Simulation summary

hexagonal TaNbInC (P-6m2) was studied in DFT (r2SCAN), where its interband contribution to ε<sub>2</sub> at 3 eV equals 20 and its interband contribution to ε<sub>2</sub> at 5 eV equals 12. Within hybrid DFT (HSE06), tetragonal BaSr<sub>3</sub>Zn<sub>2</sub> (P4mm) (+1% uniaxial strain along [001]) is found to have a volume of 40.5 Å³/atom. Within r²SCAN+rVV10, orthorhombic BiSbTe (Pnma) is found to have a barycentre of the filled part of the Sb 5p band referenced to the Fermi energy of -2.75 eV, a Te 5s electron count per atom (filled states) of 1.9, a barycentre of the filled part of the Te 5s band referenced to the Fermi energy of -11.11 eV, a Te 5p electron count per atom (filled states) of 4.3 and a barycentre of the filled part of the Te 5p band referenced to the Fermi energy of -2.63 eV. Within DFT (r2SCAN), cubic LaGaF<sub>6</sub> (Fm-3m) is found to have a calculated energy gap of 7.38 eV. Within DFT (r2SCAN), tetragonal Pd<sub>7</sub>GaAs<sub>2</sub>Te<sub>2</sub> (I4/mmm) is found to have a 450 nm reflectance of 61 %, a 550 nm reflectance of 69 %, a 633 nm reflectance of 70 % and a 650 nm reflectance of 69 %. The La<sub>Zr</sub>–W<sub>Hf</sub> pair in HZO (Pc) (an ordered alloy) was studied in hybrid DFT (HSE06) (remark: the host may rearrange around La_Zr(+2)), where its binding energy for Fermi level at the host's own trapped hole's level (energy cost of separating the pair) equals 0.00 eV. tetragonal La<sub>2</sub>Cu<sub>2</sub>AsO<sub>2</sub>S (P4mm) was studied in DFT (r2SCAN), where its calculated energy gap equals 0.00 eV. Ti2CuGa3 (Fmmm) was studied in DFT (r2SCAN), where its wavelength of the reflectance dip equals 510 nm and its R at the reflectance dip equals 42 %. Within DFT (r2SCAN), monoclinic ZrTi<sub>2</sub>O<sub>6</sub> (Cm) (remark: signs depend on the cell's orientation) is found to have a Pockels coefficient r<sub>13</sub> of 1.76 pm/V, a Pockels coefficient r<sub>51</sub> of 1.49 pm/V, a Pockels coefficient r<sub>53</sub> of 0.60 pm/V and a Pockels coefficient r<sub>21</sub> of 0.20 pm/V. Holes in BaLaCuSeS2 (Cmcm) was studied in r²SCAN with spin–orbit coupling, where its highest power factor normalised by the relaxation time at 300 K equals 8.5 ×10¹⁰ W/(m K² s), its highest power factor normalised by the relaxation time at 600 K equals 20 ×10¹⁰ W/(m K² s) and its highest power factor normalised by the relaxation time at 900 K equals 27 ×10¹⁰ W/(m K² s). Within DFT (r2SCAN), cubic actinium (Fm-3m) is found to have an unscreened free-carrier plasma energy ħω_p of 4.67 eV, a lowest plasmon excitation energy of 7.61 eV, a plasmonic FOM (−Re ε/Im ε) at 633 nm of 0.49, a solar energy absorption of an opaque layer of 33 %, a T<sub>lum</sub> (film thickness 10 nm) of 26 % and an average imaginary part of the interband relative permittivity (800–2500 nm) of 45. The point defect F<sub>S</sub> in tetragonal Nd<sub>10</sub>S<sub>19</sub> (P4<sub>2</sub>/n) (site 8g at 0.05 0.15 0.56) was studied in r²SCAN with HSE06 band edges (remark: 4f levels left out), where its ε(+/0) − E<sub>v</sub> equals 1.17 eV and its donor ionization energy (+/0) equals 0.02 eV.